Computed values

When YZr₂N₅ in P4/mmm, tetragonal is calculated with r²SCAN, the volume of the conventional unit cell (Z = 1) is 110.0 Å³. When Pt₃PdS₈ in R3̄m, rhombohedral is calculated with BEEF-vdW, the cell volume (hexagonal axes, 36 atoms) is 788.5 Å³. When MgZnAgF₅ in Cmc2₁, orthorhombic is calculated with PET-MAD-S 1.6 (machine-learned potential), the cell volume is 402.6 Å³ and the number of formula units Z is 4. When Nb2BP in P63/mmc is calculated with GGA-PBE, the unit cell volume is 113.2 Å³ and the number of atoms in the cell is 8. When SrCuInS₃ in P2₁/m, monoclinic is calculated with r²SCAN, the volume of the unit cell (Z = 2) is 261.1 Å³. When Y2CS in R3m is calculated with r²SCAN, the conventional cell volume (hexagonal axes) is 229.9 Å³ and the number of atoms in the cell is 12. When Mn₂CrGa₃ in P4/mmm, tetragonal is calculated with PET-OMat-S (machine-learned potential) (remark: not the ground state), the volume of the conventional unit cell is 162.9 Å³ and the number of atoms in the cell is 12. When Ra₄PBr₄ in C2/m, monoclinic is calculated with r2SCAN+rVV10, the volume of the conventional unit cell (Z = 2) is 778.9 Å³.